DFT results

crystal  symmetry  theory  result
SrCaGa  #62  DFT (r2SCAN)  field gradient Vzz (Sr) -1.08 ×10²¹ V/m²; field gradient's asymmetry (Sr) 0.69; quadrupole coupling size (Sr) 7.95 MHz; highest NQR line (Sr) 1.27 MHz; field gradient Vzz (Ca) 0.35 ×10²¹ V/m²; field gradient's asymmetry (Ca) 0.75
Pd₂Ga₃  #164  PET-OMat-S (machine-learned potential)  lowest optical phonon at the zone centre (negative if imaginary) 75.84 cm⁻¹